Simulation summary

P6₃/mmc Be(101̄0)/R3̄m NaN₃(011̄2) interface / r2SCAN+rVV10 (remark: this method failed a lab check: work of separation) / interface separation energy: 0.615 J m-2
rhombohedral FeF3 (R-3c), (10-14) surface, ending in F over FeF, from the bulk band edges / HSE06 / valence band maximum below the vacuum level: 12.29 eV